Computed values

Mg6MnGa2 in P-62m | SevenNet-0 (machine-learned potential) (remark: not the ground state) | atomic volume 19.6 Å³ per atom
titanium cobalt zinc carbide (Ti7Co3Zn2C7) in P4/mmm, #123 | PBEsol | atomic volume 10.4 Å³ per atom
vanadium molybdenum tungsten sulfide (VMoWS4) in Cm, #8 | MACE-MPA-0 (machine-learned potential) (remark: not the ground state) | atomic volume 16.0 Å³ per atom
indium titanium sulfide (InTiS2) in R-3m, #166 | r2SCAN | atomic volume 21.4 Å³ per atom
hafnium zirconium tin sulfide (HfZrSnS6) in Cm, #8 | vdW-DF3-opt1 | atomic volume 22.5 Å³ per atom
Ge1 Pt1 S1 in Pca21, #29 | r2SCAN | atomic volume 17.1 Å³ per atom
V3Al2C in P4132 | r2SCAN | atomic volume 12.2 Å³ per atom
Pd2ZrAl in P4/mmm | r2SCAN | atomic volume 16.1 Å³ per atom
intermetallic MgFePd6 in P4/mmm, #123, biaxial ε∥ = +1%, (001) plane | EAM (force field) | atomic volume 15.1 Å³ per atom
Mg2ZnCdTe4 in Pm | OFR2 | atomic volume 31.9 Å³ per atom
yttrium copper iron oxide (YCuFeO4) in P2/m, #10 | r2SCAN+U | atomic volume 12.3 Å³ per atom
C1 Si1 Zr2 in P63/mmc, #194 | PBEsol | atomic volume 15.8 Å³ per atom
potassium ruthenium bromide (K3RuBr6) in P21/c, #14 | r2SCAN+rVV10 | atomic volume 31.3 Å³ per atom
francium gold uranium selenide (FrAuUSe3) in Cmcm, #63 | r2SCAN+rVV10 | atomic volume 30.4 Å³ per atom
I2 Se1 Sn2 in R-3m, #166 | r2SCAN+rVV10 | atomic volume 34.6 Å³ per atom
titanium tantalum carbide (Ti3Ta5C4) in P21, #4 | r2SCAN | atomic volume 13.5 Å³ per atom